First-principles data

[DFT (r2SCAN)] tetragonal PdTe (palladium monotelluride) (space group P42/m), (120) slab (remark: perhaps lowered by a distortion): surface energy γ = 0.55 J/m²
[r2SCAN+rVV10] crocoite (lead chromate), (010) slab, NM calculation: surface energy γ = 0.46 J/m²
[DFT (r2SCAN)] triclinic Ca4MgAl2Si3O14(101) surface (space group P1): surface energy γ = 1.23 J/m²
[r2SCAN+rVV10] tetragonal CsMoO3F(101) surface (space group I-42m): surface energy γ = 0.44 J/m²